Calculated properties

1. PdSeO3 [Pnma]: r2SCAN a-axis hole mass mh,a 1.6 m₀, effective mass of holes in the c direction 2.1 m₀, m*h,b 3.8 m₀